DFT results

copper mercury oxide (Cu2Hg2O5) (space group P-1)
functional: r2SCAN+rVV10
unit cell volume (Z = 2): 251.3 Å³

LaMn2Ge2 (space group I4/mmm)
functional: LDA
unit-cell volume (10 atoms): 170.1 Å³
volume per atom: 17.01 Å³